Simulation summary

* LuAlTa2O8 (space group P2): revPBE conventional cell volume (12 atoms) 141.1 Å³
* tetrachlorotitanium (space group P21/c, No. 14): HSE (remark: it relaxed far from the starting structure) cell volume 822.6 Å³, number of formula units Z 4
* PdCuSn8 (space group C222, No. 21): r²SCAN volume of the conventional unit cell 481.0 Å³, number of atoms in the cell 20
* Li4ZnBr6 (space group Cc, No. 9): r2SCAN+rVV10 unit-cell volume (Z = 4) 1127 Å³
* FeCoNi6 (space group Cmcm, No. 63): MACE-MPA-0 (machine-learned potential) unit cell volume 354.0 Å³, number of atoms in the cell 32
* pyrite-type ruthenia: DFT-LDA unit cell volume 109.2 Å³, number of formula units Z 4
* Co2Ga2Ge (space group P-3m1, No. 164): r²SCAN unit cell volume (10 atoms) 133.2 Å³
* Pt3Tl (space group Pm-3m, No. 221): HISS unit-cell volume (Z = 1) 65.71 Å³, volume per atom 16.43 Å³
* Li2CrO3 (space group C2/m, No. 12): HSE unit cell volume (24 atoms) 199.4 Å³
* Al3NSb2 (space group P3m1, No. 156): GGA-PBE unit-cell volume 137.4 Å³, number of formula units Z 1, volume per atom 22.90 Å³
* SnSiO4 (space group F-43m, No. 216): SevenNet-0+D3(BJ) (machine-learned potential) unit cell volume (24 atoms) 544.7 Å³, volume per atom 22.69 Å³
* Mg4CuAg3 (space group P4/mmm, No. 123): r²SCAN volume of the unit cell (8 atoms) 138.6 Å³